First-principles data

When Ir4Mn in C2/m (at 2 GPa) is calculated with GGA-PBEsol, the longest Mn–neighbour distance in the first coordination sphere is 2.686 angstrom and the (V − V0)/V0 is -0.587 %.